Computed values

When NaBa₂VO₄(O₂) in #140 is calculated with r2SCAN, the computed Eg is 2.41 eV.